{"compound": "La6Co3In", "space_group": "P21/m", "method": "r²SCAN", "field gradient Vzz (In) [×10²¹ V/m²]": 15.0, "field gradient's asymmetry (In)": 0.34, "quadrupole coupling size (In) [MHz]": 281, "highest NQR line (In) [MHz]": 46.4}
{"compound": "La2RhPt6B", "space_group": "No. 166", "method": "r²SCAN", "mean Bader charge (La) [e]": 1.70, "mean Bader charge (Rh) [e]": -0.32, "mean Bader charge (Pt) [e]": -0.57, "mean Bader charge (B) [e]": 0.35}